crystal	symmetry	case	theory	remark	result
cubic KLi₄Cu₃F₁₂	Im3̄, no. 204	-	r2SCAN meta-GGA	-	states at the Fermi level per eV per atom of its element (Cu 3d) 2.33; states at the Fermi level per eV per atom of its element (F 2p) 0.66
LaMgSn2	P4/mmm	-	r2SCAN meta-GGA	-	width of hyperbolic range 0.00 eV; mean interband ε2 from 800 to 2500 nm 34
orthorhombic LaAg₆Sn₆	Immm, no. 71	recoil-free γ-ray resonance absorption by tin-119	r2SCAN meta-GGA	-	mean isomer shift against CaSnO3 or SnO2 2.39 mm/s
monoclinic Ca₂LuBiO₆	P2₁/c, no. 14	-	r2SCAN meta-GGA	-	electron density of states mass 0.73 m_e; effective density of conduction states at 300 K 1.6e+19 per cm³; distance to the next conduction band 0.09 eV; hole mass 3.3 m_e; hole density of states mass 5.8 m_e; effective density of valence states at 300 K 3.5e+20 per cm³
Na3LaPa2Te6	C2/m	-	r2SCAN+rVV10	-	sizes of spin moments (with spin-orbit coupling, Pa) 1.33 μB
triclinic BiZnO₃	P1̄, no. 2	-	r2SCAN meta-GGA	-	elastic constant (C11) 207 GPa; elastic constant (C12) 94.7 GPa; elastic constant (C13) 63.9 GPa; elastic constant (C22) 204 GPa; elastic constant (C23) 87.6 GPa; elastic constant (C33) 121 GPa
hexagonal CaCu	P6₃/mmc, no. 194	-	r2SCAN meta-GGA	-	bulk modulus 31 GPa
C-terminated WC(0001)–Sn(100) interface	-	-	r2SCAN+rVV10	-	work of separation 2.98 J/m²; work of adhesion (at most twice the metal's surface energy) 1.19 J/m²; contact angle 0 degrees; spacing 1.81 Å
cinnabar (mercury(II) sulfide)	P3₂21, no. 154	+2% (0001) biaxial strain	r2SCAN+D3(BJ)	-	lowest optical phonon at the zone centre (negative if imaginary) 36.91 cm⁻¹
trigonal indium selenide iodide	P3m1, no. 156	-	TASK	-	hole mass (harmonic mean over directions) 1.125 m_e
tetragonal ZrRh₂Pd	P4/mmm, no. 123	-	r2SCAN meta-GGA	-	states at the Fermi level 0.91 per eV per atom
Ta₀.₅₅Ba₀.₁₉Ge₀.₁₅Si₀.₁₁O₂.₀₈ glass	-	-	r2SCAN+rVV10	a learned potential made the glass	electronic dielectric constant 3.51; static dielectric constant 14.6
monoclinic PaZrBr₅	P2₁/m, no. 11	-	r2SCAN+rVV10	-	states at the Fermi level per eV per atom of its element (Pa 6d) 0.12; states at the Fermi level per eV per atom of its element (Pa 5f) 0.41; states at the Fermi level per eV per atom of its element (Zr 4d) 0.031; states at the Fermi level per eV per atom of its element (Br 4p) 0.006
rhombohedral YSc₄Al₂	R3̄m, no. 166	-	r2SCAN meta-GGA	-	mean Bader basin volume (Y) 18.5 Å³; mean Bader basin volume (Sc) 17.4 Å³; mean Bader basin volume (Al) 35.5 Å³
AcC2	I4/mmm	-	r2SCAN meta-GGA	-	resistivity times mean free path along worst axis 16.0 ×10⁻¹⁶ Ω m²
BaZnSn	P63/mmc	(10-12) surface, ending in ZnSn over 2 Ba	r2SCAN meta-GGA	-	surface energy 0.67 J/m²
monoclinic hafnium triselenide	P2₁/m, no. 11	-	r2SCAN+rVV10	-	elastic constant (C46) 0.5 GPa
PuBe13	Fm-3c	-	r2SCAN meta-GGA	-	electrons per atom (filled shells, Pu 6d) 2.5; band centre from the Fermi level (filled shells, Pu 6d) -2.93 eV; electrons per atom (filled shells, Pu 5f) 5.1; band centre from the Fermi level (filled shells, Pu 5f) -1.06 eV
film of hexagonal YCuO₂(101̄0) on orthorhombic Ca₃AsN(110)	-	-	r2SCAN+rVV10	-	work of separation 1.12 J/m²; shortest distance across 1.83 Å; interface dipole 0.89 eV
C20H16Br2	P-1	-1.5% biaxial strain in the (001) plane	rVV10	-	calculated smallest direct gap 2.960 eV
monoclinic LiAg₂US₄	P2/m, no. 10	-	r2SCAN meta-GGA	-	volume 19.9 Å³ per atom
monoclinic C₁₂H₁₆CaK₂N₁₂O₁₆	C2/m, no. 12	Si_N, 8j site at (0.1, 0.27, 0.59), in equilibrium with the host's decomposition products	r2SCAN+rVV10 with HSE06 band edges	further charges may be stable	formation energy with Fermi level at valence band top (charge +2) 4.43 eV; formation energy with Fermi level at valence band top (charge +1) 5.66 eV; formation energy with Fermi level at valence band top (charge 0) 9.20 eV; formation energy with Fermi level at valence band top (charge -1) 12.94 eV
orthorhombic K₂ZnGe₂O₆	C222₁, no. 20	mobile holes (h⁺)	r2SCAN+SOC	-	Seebeck coefficient at 300 K (doping 1e+18 per cm³) 656 μV/K; Seebeck coefficient at 300 K (doping 1e+19 per cm³) 458 μV/K; Seebeck coefficient at 300 K (doping 1e+20 per cm³) 266 μV/K; Seebeck coefficient at 300 K (doping 1e+21 per cm³) 104 μV/K
LiSrTa2O6(OH)	Ama2	electrons	HSE06+SOC	-	Seebeck coefficient at 600 K (doping 1e+18 per cm³) -537 μV/K; Seebeck coefficient at 600 K (doping 1e+19 per cm³) -338 μV/K; Seebeck coefficient at 600 K (doping 1e+20 per cm³) -143 μV/K
tetragonal Ag₂GeP₂	I4̄2d, no. 122	-	r2SCAN+SOC	The undoped crystal's own electrons and holes change the coefficient by 10 μV/K or more up to 10¹⁹ per cm³ at 300 K, up to 10¹⁹ at 600 K and up to 10²⁰ at 900 K, and the second set's often at heavier doping and lower temperature too. Those values, of which some even have their sign reversed, hang on the overlap, and on giving electrons and holes the same relaxation time. r2SCAN can close a real gap. HSE06 gives these bands a gap of 0.19 eV	undoped Seebeck coefficient with scattering by density of states (300 K) 24 μV/K; undoped Seebeck coefficient with scattering by density of states (600 K) 2 μV/K; undoped Seebeck coefficient with scattering by density of states (900 K) -12 μV/K
UTiNb2O10	Fddd	-	DD-RSH-CAM with spin-orbit coupling	-	calculated band gap 5.55 eV
orthorhombic KGa(SeO₃)₂	Pnma, no. 62	-	r2SCAN meta-GGA	-	shear modulus 30.3 GPa; Young's modulus 74.3 GPa; Poisson ratio 0.23; density 4.10 g/cm³; hydrostatic bulk modulus 38.7 GPa; universal anisotropy index 1.6
Zr3Pd12Ag	P4/mmm	-	r2SCAN meta-GGA	-	unscreened plasma energy of free electrons 3.67 eV; least unscreened plasma energy over polarisations 2.69 eV; lowest plasmon 8.94 eV; sunlight absorbed by an opaque piece 44 %; daylight through a 10 nm film 9 %; width of hyperbolic range 0.00 eV
orthorhombic Tl₂U₂S₅	Cmce, no. 64	-	HSE06 hybrid DFT	-	calculated least direct gap 1.77 eV
rhombohedral rubidium iodate	R3m, no. 160	-	r2SCAN meta-GGA	-	strongest infrared line 721 cm-1; strongest infrared line's intensity 1638 km/mol; total infrared intensity 2285 km/mol; highest polar longitudinal frequency 807 cm-1
MoC(101̄0)–Ca(001) interface	-	-	r2SCAN+rVV10	-	work of separation 2.53 J/m²; work of adhesion (at most twice the metal's surface energy) 1.10 J/m²; contact angle 0 degrees; spacing 1.99 Å
triclinic C₄H₈BF₄N₅	P1̄, no. 2	-	r2SCAN+rVV10 shifted to the HSE06 gap	-	refractive index at long wavelengths 1.60; electronic permittivity 2.56; refractive index at 589 nm 1.63; birefringence at long wavelengths 0.334; birefringence at 589 nm 0.368; Abbe number 34